DFT results

PET-OMAD-S (machine-learned potential) gives Na<sub>3</sub>BiSe<sub>4</sub> (#65) a cell volume V (Z = 2) of 401.9 Å³.
r2SCAN+rVV10 predicts that Nb<sub>2</sub>Ni<sub>3</sub>P<sub>4</sub> (#64) has a cell volume V of 458.3 Å³, a number of formula units Z of 4 and a volume per atom of 12.73 Å³.
DFT (r2SCAN) predicts that Ag<sub>2</sub>IrGa (#129) has a cell volume V (8 atoms) of 126.8 Å³ and a volume per atom of 15.85 Å³.
DFT (r2SCAN) gives Y<sub>2</sub>Pt<sub>4</sub>ZnAl<sub>3</sub> (#115) a cell volume V (Z = 1) of 181.3 Å³.
optB86b-vdW gives SrCaN (#160) a cell volume V (hexagonal axes) of 232.7 Å³ and a number of atoms in the cell of 9.
DFT (r2SCAN) predicts that Mn<sub>4</sub>Ni<sub>3</sub>Pt (#139) has a cell volume V (Z = 2) of 203.0 Å³.
DFT (PBEsol) gives Sb<sub>2</sub>GeTe<sub>4</sub> (#119) a cell volume V (14 atoms) of 427.1 Å³.
DFT (r2SCAN) gives Sc<sub>2</sub>O (#141) a cell volume V of 186.1 Å³, a number of formula units Z of 4 and a volume per atom of 15.51 Å³.
DFT (r2SCAN) gives SrLu<sub>2</sub>MgO<sub>5</sub> (#63) a cell volume V (36 atoms) of 473.0 Å³ and a volume per atom of 13.14 Å³.
hybrid DFT (HSE06) predicts that ScPd<sub>2</sub>Cd (#225) has a cell volume V (16 atoms) of 279.7 Å³.
MACE-MPA-0 (machine-learned potential) predicts that Cd3Cu2ZnO6 (C2) has a cell volume V of 420.2 Å³ and a number of atoms in the cell of 24.
r2SCAN+U predicts that In2V2O7 (Fd-3m) has a cell volume V (88 atoms) of 953.9 Å³ and a volume per atom of 10.84 Å³.
DFT (PBE) predicts that B1 ZrN (remark: doubtful) has a cell volume V (Z = 4) of 97.10 Å³.
DFT (r2SCAN) predicts that CaLaPd<sub>2</sub>P<sub>2</sub> (#164) has a cell volume V (Z = 1) of 122.7 Å³.
PET-OMAD-S (machine-learned potential) predicts that HfSiO4 (Pmma) has a cell volume V (Z = 2) of 272.3 Å³.
DFT (r2SCAN) predicts that Y<sub>2</sub>Mn<sub>2</sub>O<sub>3</sub>S<sub>2</sub> (#139) has a cell volume V (18 atoms) of 279.4 Å³.